Computed values

* Cr₂CoGa (space group No. 164): r²SCAN cell volume (72 atoms) 908.6 Å³, volume per atom 12.62 Å³
* ScInO3 (space group R3c): SevenNet-0 (machine-learned potential) unit-cell volume (hexagonal axes, 30 atoms) 379.1 Å³, volume per atom 12.64 Å³
* ordered Ba₀.₇₅Sr₀.₂₅Te (space group No. 221): LDA cell volume V (8 atoms) 314.5 Å³
* Nb₅VW₂ (space group No. 139): r²SCAN unit-cell volume 271.5 Å³, number of atoms in the cell 16, volume per atom 16.97 Å³
* cubic Ba₂YTaO₆: r²SCAN unit cell volume 606.0 Å³, number of formula units Z 4, volume per atom 15.15 Å³
* Cu₃AgBi₂O₆ (space group No. 14): PBEsol conventional cell volume 325.8 Å³, number of formula units Z 2
* Ag₄TiGeS₆ (space group No. 1): r²SCAN+SOC unit-cell volume 268.5 Å³, number of atoms in the cell 12, volume per atom 22.37 Å³
* YHf₃N₄ (space group No. 194): HSE06 cell volume (16 atoms) 194.7 Å³
* Mn₃Zn (space group No. 123): r²SCAN volume of the conventional unit cell (4 atoms) 58.00 Å³
* SrPdNiGa5 (space group Imm2): PET-OMat-S (machine-learned potential) unit-cell volume (Z = 2) 297.6 Å³
* Sc2IrRuCo4C2 (space group I4/mmm): r²SCAN volume of the conventional unit cell (Z = 2) 243.0 Å³
* Y₄Fe₃CoB₄ (space group No. 115): r²SCAN unit cell volume 190.6 Å³, number of formula units Z 1
* Ge4S3Se3Te2 (space group P3m1): rVV10 unit cell volume 288.9 Å³, number of atoms in the cell 12, volume per atom 24.07 Å³
* La₃SnS (space group No. 221): r²SCAN+rVV10 unit cell volume 161.8 Å³, number of atoms in the cell 5
* Pt₂AgGa₂ (space group No. 164): PET-OMat-S (machine-learned potential) cell volume 88.87 Å³, number of formula units Z 1, volume per atom 17.77 Å³
* VS₂ (space group No. 164): LDA cell volume 46.59 Å³, number of formula units Z 1
* Co₁₆SbO₃(TeO₃)₇F₁₆ (space group No. 6): r²SCAN+U unit cell volume 802.6 Å³, number of formula units Z 1, volume per atom 12.54 Å³
* InCrFBr2 (space group P4/mmm): PBEsol unit-cell volume 111.8 Å³, number of atoms in the cell 5, volume per atom 22.36 Å³
* Ba₃SrO₄ (space group No. 166): r²SCAN unit-cell volume (hexagonal axes) 485.3 Å³, number of formula units Z 3, volume per atom 20.22 Å³
* Y2ZrZn (space group P4mm): r²SCAN+SOC unit cell volume 102.1 Å³, number of formula units Z 1
* TbAuSn (space group No. 186): r²SCAN cell volume 141.4 Å³, number of atoms in the cell 6
* Ca₆S₂OCl₆ (space group No. 162): r²SCAN+D3(BJ) cell volume V 359.6 Å³, number of atoms in the cell 15
* HoMn2 (space group Fd-3m): r²SCAN cell volume V (24 atoms) 471.6 Å³
* YbMgSi (space group No. 62): r²SCAN cell volume V (12 atoms) 261.2 Å³, volume per atom 21.77 Å³
* Ni₂Co₄PdPt (space group No. 6): PET-OMat-S (machine-learned potential) cell volume (8 atoms) 97.85 Å³
* IrGaGe (space group F-43m): HSE06 unit cell volume (Z = 4) 203.7 Å³
* Ni₃Cu (space group No. 47): PET-OMat-S (machine-learned potential) conventional cell volume 43.92 Å³, number of formula units Z 1
* CaPdGa₂Sn (space group No. 107): PET-OMat-S (machine-learned potential) cell volume V (Z = 2) 219.3 Å³
* MgTiRhGa (space group No. 216): optB88-vdW unit-cell volume (16 atoms) 244.9 Å³
* Cu₅Bi (space group No. 12): PBEsol unit cell volume (12 atoms) 168.6 Å³
* NaAuBr₂ (space group No. 166): PBEsol volume of the conventional unit cell (hexagonal axes) 292.6 Å³, number of formula units Z 3
* Sc3LuO6 (space group P3m1): optPBE-vdW cell volume 117.7 Å³, number of formula units Z 1